Calculated properties

crystal	symmetry	case	functional	result
CaLaAuSn	F-43m	substitutional Pb on the Sn site (PbSn), 1 of 8 replaced	hybrid DFT (HSE06)	theoretical energy separation between the highest filled and lowest empty states 0.000 eV
triclinic CaGe2O5	-	-	DFT (r2SCAN)	√⟨u_a²⟩ of O at 298 K 0.075 Å; u_rms(O) along b at 298 K 0.075 Å; square root of the c-axis mean-square displacement (MSD) of O at 298 K 0.080 Å